When WTa₂CN₂ (space group P3m1) is calculated with DFT-PBEsol, the cell volume (6 atoms) is 63.49 Å³.